- Mn3Ir (P63/mmc): r2SCAN magnetisation with spins free to turn 0.00 T, lead of the lowest order, collinear or not, over parallel spins 390 meV per magnetic atom
- hexagonal GaIr4Mn (P-6m2): r2SCAN magnetisation with spins free to turn 0.00 T, lead of the lowest order, collinear or not, over parallel spins 206 meV per magnetic atom
- monoclinic Mo4Fe4MnMg3O16 (P2): r2SCAN+U magnetisation with spins free to turn 0.22 T, net moment per magnetic atom with spins free to turn 0.67 μB